Simulation summary

[HSE06+SOC] C6H4Cu2N4S2 (P21/c), electrons: highest power factor over relaxation time (300 K) = 10 ×10¹⁰ W/(m K² s), highest power factor over relaxation time (600 K) = 11 ×10¹⁰ W/(m K² s), highest power factor over relaxation time (900 K) = 9.5 ×10¹⁰ W/(m K² s)
[r2SCAN+SOC] 21R-silicon carbide, electrons: highest power factor over relaxation time (300 K) = 11 ×10¹⁰ W/(m K² s), highest power factor over relaxation time (600 K) = 23 ×10¹⁰ W/(m K² s), highest power factor over relaxation time (900 K) = 40 ×10¹⁰ W/(m K² s)
[r2SCAN+SOC] HgTe2Zn (P-4m2), holes (remark: The undoped crystal's own electrons and holes change the coefficient by 10 μV/K or more up to 10¹⁸ per cm³ at 600 K and up to 10¹⁹ at 900 K, and the second set's often at heavier doping and lower temperature too. Those values, of which some even have their sign reversed, hang on the gap, and on giving electrons and holes the same relaxation time. r2SCAN usually makes a gap too narrow. HSE06 gives these bands a gap of 0.67 eV): highest power factor over relaxation time (with a coefficient of at least 100 microvolt per K, 300 K) = 4.7 ×10¹⁰ W/(m K² s)
[HSE06+SOC] BaAu2SnS4 (I222), electrons: highest power factor over relaxation time (with a coefficient of at least 100 microvolt per K, 300 K) = 2.5 ×10¹⁰ W/(m K² s), highest power factor over relaxation time (with a coefficient of at least 100 microvolt per K, 600 K) = 6.6 ×10¹⁰ W/(m K² s)
[r2SCAN+SOC] BiMg2SbSr (P3m1), electrons (remark: The undoped crystal's own electrons and holes change the coefficient by 10 μV/K or more up to 10¹⁸ per cm³ at 900 K, and the second set's often at heavier doping and lower temperature too. Those values hang on the gap, and on giving electrons and holes the same relaxation time. r2SCAN usually makes a gap too narrow. HSE06 gives these bands a gap of 0.86 eV): highest power factor over relaxation time (300 K) = 17 ×10¹⁰ W/(m K² s), highest power factor over relaxation time (600 K) = 45 ×10¹⁰ W/(m K² s), highest power factor over relaxation time (900 K) = 73 ×10¹⁰ W/(m K² s)
[r2SCAN+SOC] CuNbO3 (P21/c), holes (remark: The undoped crystal's own electrons and holes change the coefficient by 10 μV/K or more up to 10¹⁸ per cm³ at 600 K and up to 10²⁰ at 900 K, and the second set's often at heavier doping and lower temperature too. Those values, of which some even have their sign reversed, hang on the gap, and on giving electrons and holes the same relaxation time. r2SCAN usually makes a gap too narrow. HSE06 gives these bands a gap of 1.80 eV): highest power factor over relaxation time (300 K) = 15 ×10¹⁰ W/(m K² s), highest power factor over relaxation time (600 K) = 19 ×10¹⁰ W/(m K² s), highest power factor over relaxation time (900 K) = 18 ×10¹⁰ W/(m K² s)
[HSE] Bi2IO4Pr (P4/mmm), electrons: highest power factor over relaxation time (300 K) = 2.3 ×10¹⁰ W/(m K² s), highest power factor over relaxation time (600 K) = 6.6 ×10¹⁰ W/(m K² s), highest power factor over relaxation time (900 K) = 12 ×10¹⁰ W/(m K² s)
[r2SCAN+SOC] As2H2KO8Sc (C2/c), electrons: highest power factor over relaxation time (300 K) = 3.1 ×10¹⁰ W/(m K² s), highest power factor over relaxation time (600 K) = 8.0 ×10¹⁰ W/(m K² s), highest power factor over relaxation time (900 K) = 13 ×10¹⁰ W/(m K² s)
[HSE06+SOC] K2PtTe2 (Immm), electrons: highest power factor over relaxation time (300 K) = 23 ×10¹⁰ W/(m K² s), highest power factor over relaxation time (600 K) = 46 ×10¹⁰ W/(m K² s), highest power factor over relaxation time (900 K) = 67 ×10¹⁰ W/(m K² s)
[HSE06+SOC] RbGaCl4 (Pnma), electrons: highest power factor over relaxation time (300 K) = 3.1 ×10¹⁰ W/(m K² s), highest power factor over relaxation time (600 K) = 9.1 ×10¹⁰ W/(m K² s), highest power factor over relaxation time (900 K) = 17 ×10¹⁰ W/(m K² s)
[HSE06+SOC] Ca3N6W2 (I4/mmm), electrons: highest power factor over relaxation time (600 K) = 1.5 ×10¹⁰ W/(m K² s), highest power factor over relaxation time (900 K) = 3.0 ×10¹⁰ W/(m K² s)
[r2SCAN+SOC] Zn2SnGeAs4 (I-4), holes (remark: The undoped crystal's own electrons and holes change the coefficient by 10 μV/K or more up to 10¹⁸ per cm³ at 600 K and up to 10¹⁹ at 900 K, and the second set's often at heavier doping and lower temperature too. Those values, of which some even have their sign reversed, hang on the gap, and on giving electrons and holes the same relaxation time. r2SCAN usually makes a gap too narrow. HSE06 gives these bands a gap of 0.82 eV): highest power factor over relaxation time (300 K) = 8.7 ×10¹⁰ W/(m K² s), highest power factor over relaxation time (600 K) = 31 ×10¹⁰ W/(m K² s), highest power factor over relaxation time (900 K) = 60 ×10¹⁰ W/(m K² s)
[r2SCAN+SOC] CaCu2F8 (I422), electrons: highest power factor over relaxation time (300 K) = 14 ×10¹⁰ W/(m K² s), highest power factor over relaxation time (600 K) = 18 ×10¹⁰ W/(m K² s), highest power factor over relaxation time (900 K) = 16 ×10¹⁰ W/(m K² s)
[r2SCAN+SOC] O6Sn5 (P21/c), holes: highest power factor over relaxation time (300 K) = 15 ×10¹⁰ W/(m K² s), highest power factor over relaxation time (600 K) = 27 ×10¹⁰ W/(m K² s), highest power factor over relaxation time (900 K) = 34 ×10¹⁰ W/(m K² s)
[HSE06+SOC] As4BrKO6 (P6/mmm), electrons: highest power factor over relaxation time (300 K) = 18 ×10¹⁰ W/(m K² s), highest power factor over relaxation time (600 K) = 50 ×10¹⁰ W/(m K² s), highest power factor over relaxation time (900 K) = 74 ×10¹⁰ W/(m K² s)
[HSE06+SOC] BeSe2Zn (Pna21), holes: highest power factor over relaxation time (300 K) = 5.3 ×10¹⁰ W/(m K² s), highest power factor over relaxation time (600 K) = 16 ×10¹⁰ W/(m K² s), highest power factor over relaxation time (900 K) = 30 ×10¹⁰ W/(m K² s)